Compound & Space group & Case & Functional & Remark & Result \\
\hline
tetragonal InAg$_{2}$Sc$_{2}$ & P4/mbm & - & DFT (r2SCAN) & - & bulk modulus 85 GPa \\
hexagonal Rh$_{6}$BSn$_{4}$ & P6$_{3}$/mmc & Ga$_{\mathrm{B}}$, site fraction 1/4 & DFT (r2SCAN) & - & substitution energy 1.8 eV \\
orthorhombic GaZnCu$_{2}$Ca & Imm2 & - & DFT (r2SCAN) & - & quadrupole coupling size (Zn) 3.35 MHz; highest NQR line (Zn) 0.983 MHz; field gradient Vzz (Ga) -0.73 ×10²¹ V/m²; field gradient's asymmetry (Ga) 0.46; quadrupole coupling size (Ga) 3.03 MHz; highest NQR line (Ga) 1.57 MHz \\
trigonal Zn$_{2}$SrAs$_{2}$ & P$\bar{3}$m1 & - & r2SCAN with spin–orbit coupling & The undoped crystal's own electrons and holes change the coefficient by 10 μV/K or more up to 10¹⁹ per cm³ at 900 K, and the second set's often at heavier doping and lower temperature too. Those values hang on the gap, and on giving electrons and holes the same relaxation time. r2SCAN usually makes a gap too narrow. HSE06 gives these bands a gap of 1.05 eV & undoped Seebeck coefficient with scattering by density of states (600 K) -266 μV/K; undoped Seebeck coefficient with scattering by density of states (900 K) -255 μV/K \\
orthorhombic Ag$_{2}$BaSiSe$_{2}$Te$_{2}$ & Fmm2 & Cl$_{\mathrm{Se}}$, site fraction 1/8 & r2SCAN+D4 & doubtful & substitution energy 0.3 eV \\
trigonal Zn$_{2}$HgRb$_{3}$F$_{9}$ & P$\bar{3}$m1 & - & DFT (r2SCAN) & - & volume 15 Å³ per atom \\
TlSrO2Br & P21/m & - & r2SCAN+rVV10 & - & electrons per atom (filled shells, O 2p) 5.0; band centre from the valence band top (filled shells, O 2p) -1.43 eV \\
monoclinic MgNaSbSe$_{3}$ & P2$_{1}$/m & Sb-121 Moessbauer spectrometry & r2SCAN+rVV10 & - & isomer shift against InSb (Sb) -8.12 mm/s; quadrupole coupling (Sb) -0.70 mm/s; field gradient Vzz (Sb) 1.60 ×10²¹ V/m²; field gradient's asymmetry (Sb) 0.54 \\
PdV & Pm-3m & - & DFT (PBEsol) & without LO-TO splitting & top optical phonon 168 cm⁻¹ \\
orthorhombic Ta$_{2}$Sr$_{3}$Li$_{6}$O$_{11}$ & Pmma & - & DFT (r2SCAN) & - & hole mass (along a) 1.3 m_e; hole mass (along c) 4.8 m_e \\
ordered zincblende Si$_{0.5}$Ge$_{0.5}$ & F$\bar{4}$3m & Ni diffusing interstitially, neutral charge state & DFT (r2SCAN) & - & migration barrier (in all three dimensions) 0.39 eV \\
trigonal IrNiF$_{6}$ & P$\bar{3}$1c & - & r2SCAN+U & - & sizes of spin moments (with spin-orbit coupling, Ni) 1.76 μB \\
tetragonal NiRuSc$_{2}$ & P4/mmm & - & hybrid DFT (HSE06) & - & lowest optical phonon at the zone centre (negative if imaginary) 145.3 cm⁻¹ \\
orthorhombic Pt$_{4}$Sc$_{3}$Si$_{4}$ & Immm & - & DFT (r2SCAN) & - & computed band gap 0.0 eV \\
Ba2AgO2F & R-3m & - & hybrid DFT (HSE06) & - & computed least direct gap 4.13 eV; computed band gap with spin-orbit coupling 4.07 eV \\
film of P2$_{1}$/c HfO$_{2}$(11$\bar{1}$) on Pm$\bar{3}$m CsPbF$_{3}$(100) & - & - & r2SCAN+rVV10 & - & work of separation 1.09 J/m²; shortest distance across 2.06 Å; interface dipole 1.64 eV \\